Calculated properties

monoclinic MnRuP4 (#10) by DFT-PBEsol → cell volume (Z = 1) 81.74 Å³